Calculated properties

Compound & Space group & Theory & Result \\
\hline
CsRbK2V2O7 & No. 12 & DFT (r2SCAN) & conventional cell volume 504.1 Å³; number of formula units Z 2 \\
Cs2Te & No. 225 & PET-OMat-S+D3(BJ) (machine-learned potential) & unit cell volume (Z = 4) 698.4 Å³; volume per atom 58.20 Å³ \\
NaNbN2 & No. 166 & DFT (r2SCAN) & cell volume (hexagonal axes) 144.0 Å³; number of formula units Z 3 \\
cubic BP & - & DFT-LDA & unit cell volume 90.55 Å³; number of formula units Z 4 \\
LiCu2 & No. 227 & DFT (r2SCAN) & unit cell volume (Z = 8) 319.7 Å³ \\
Mg3BeC4N8 & No. 23 & DFT (r2SCAN) & unit-cell volume 403.4 Å³; number of formula units Z 2; volume per atom 12.61 Å³ \\
A15 V3Sn & No. 223 & optB86b-vdW & cell volume (Z = 2) 119.5 Å³ \\
ordered W0.4Mo0.6N & No. 187 & DFT (r2SCAN) & unit cell volume 101.3 Å³; number of atoms in the cell 10 \\
AlCo & No. 62 & PET-OMat-S (machine-learned potential) & unit cell volume (Z = 4) 96.73 Å³ \\
K2ZnS2 & Ibam & r²SCAN+rVV10 & unit cell volume 512.4 Å³; number of formula units Z 4 \\
NaSrAgC4 & No. 107 & DFT (r2SCAN) & cell volume V (14 atoms) 282.2 Å³ \\
CuAg2TeS3I & No. 8 & SevenNet-0 (machine-learned potential) & unit cell volume (Z = 2) 407.3 Å³ \\
Rh4AuMg3 & No. 141 & DFT (r2SCAN) & unit cell volume (32 atoms) 477.4 Å³ \\
Ba2ScPaO6 & No. 12 & DFT-LDA & cell volume V 297.2 Å³; number of atoms in the cell 20 \\
HgI2 & No. 33 & r²SCAN+rVV10 & volume of the conventional unit cell 481.8 Å³; number of atoms in the cell 12 \\
BaIrAgGe & P4/nmm & DFT (r2SCAN) & unit-cell volume (8 atoms) 199.0 Å³; volume per atom 24.88 Å³ \\